{"compound": "LaCuCoP2", "space_group": "I-4m2", "method": "PBEsol", "mean atomic volume [Å3/atom]": 15}
{"compound": "MgIn2O4", "space_group": "Imma", "system": "holes", "method": "HSE06 with spin–orbit coupling", "thermoelectric power (TEP) at 600 K with doping of 1e+18 per cubic centimetre [μV/K]": 849, "thermoelectric power (TEP) at 600 K with doping of 1e+19 per cubic centimetre [μV/K]": 651, "thermoelectric power (TEP) at 600 K with doping of 1e+20 per cubic centimetre [μV/K]": 453, "thermoelectric power (TEP) at 600 K with doping of 1e+21 per cubic centimetre [μV/K]": 261}
{"compound": "TiNb2Ir5", "space_group": "Pbam", "method": "r²SCAN", "interband ε2 at 0.5 eV": 72, "interband ε2 at 0.75 eV": 60, "interband ε2 at 1 eV": 47, "interband ε2 at 1.25 eV": 38, "interband ε2 at 1.5 eV": 35, "interband ε2 at 2 eV": 32}
{"compound": "Ti2GaC", "space_group": "R3m", "method": "r²SCAN", "unscreened Drude ħω_p [eV]": 3.76, "minimum Drude plasma frequency over polarization directions [eV]": 1.44, "first (lowest) plasmon energy [eV]": 16.24, "solar-weighted absorptance of an optically thick sample [%]": 48, "daylight transmission at 10 nm thickness [%]": 27, "spectral width of the indefinite-permittivity range [eV]": 0.03}
{"compound": "C6H11Cl3O2", "space_group": "P21/c", "system": "at 1 GPa", "method": "r²SCAN+D4", "calculated direct gap Eg,dir [eV]": 6.023}
{"compound": "Ca4Al2Sb2Se3", "space_group": "C2/m", "system": "neutral Se vacancy", "method": "r²SCAN", "vacancy-induced Δμ_tot [μ_B]": 0.00}
{"compound": "ordered Rb0.5K0.5ZnSb", "space_group": "P-3m1", "method": "WC", "me* [m_e]": 0.05}
{"compound": "chalcopyrite ZnSnP2", "space_group": "I-42d", "system": "(110)-plane biaxial strain: +3%", "method": "SG4", "strain-induced change in total energy [meV/atom]": 17.93, "mean in-plane stress (negative in compression) [GPa]": 4.261}
{"compound": "LiInMo3O8", "space_group": "P3m1", "system": "temp. 300 K", "method": "r²SCAN+U", "phononic part of the thermal conductivity for heat flow along the crystallographic a axis [W/(m·K)]": 19, "lattice thermal conductivity κl in the b direction [W/(m·K)]": 19, "κ_lat (c axis) [W/(m·K)]": 10}
{"compound": "TaNiIrZn", "space_group": "I-4m2", "method": "r²SCAN", "worst-axis ρ0λ [×10⁻¹⁶ Ω m²]": 81.5}
{"compound": "1T-SnSe2", "method": "HSE06+D3", "net spin moment [Bohr magnetons per atom]": 0.0}
{"compound": "Ni8RuS8", "space_group": "Fm-3m", "method": "r²SCAN", "bulk modulus [GPa]": 138}